DFT results

DFT-r2SCAN gives Lu3Al5O12 (LuAG) (No. 230) a self-trapped electron level depth of 1.20 eV, an electron self-trapping energy of 0.24 eV and a depth of the small electron polaron state localised on lutetium of 1.20 eV.
DFT-r2SCAN gives ilmenite-type LiNbO3 (R-3) a self-trapped electron level depth of 2.10 eV and an electron self-trapping energy of 0.84 eV.